Simulation summary

- Os8TaTi [Pm, #6]: r2SCAN unit cell volume (Z = 1) 145.7 Å³
- Al2In4P3Sb3 [P3m1, #156]: r2SCAN unit cell volume (12 atoms) 341.3 Å³
- MnO [P63mc]: r²SCAN+U unit cell volume 267.0 Å³, number of formula units Z 10
- Zr5Te2Se2 [C2/m, #12]: MACE-MPA-0 (machine-learned potential) unit cell volume 430.3 Å³, number of atoms in the cell 18
- AgAuHF6 [P1]: r2SCAN unit cell volume (Z = 1) 125.4 Å³
- open-framework Si (Si24) [Cmcm]: LDA unit cell volume (24 atoms) 509.8 Å³
- Sr2Rh4SnSb3 [P-4m2]: r2SCAN unit cell volume (10 atoms) 220.2 Å³
- HgZn3Mg4Se2Te6 [Cm, #8]: PBE unit cell volume 992.5 Å³, number of formula units Z 2